1. RbNaCoO3 [Cmcm]: r2SCAN+U cell volume 339.4 Å³, number of atoms in the cell 24